First-principles data

r²SCAN+D3(BJ)-ATM+SOC predicts that a neutral missing arsenic atom in monoclinic Ga2PAs (P21/m) (32-site supercell, all Δμ = 0 relative to the elemental phases) (remark: doubtful: it includes the strain energy of another functional's geometry) has a defect formation energy of 2.86 eV.